Calculated properties

According to r²SCAN+rVV10, iron mononitride [F-43m] has a magnetic moment of 0.00 μ_B/atom.
According to MS0, FeCo5Li2 [I4/mmm] (-2.4% uniaxial strain along [100]) has a magnetic moment of 1.35 μ_B/atom.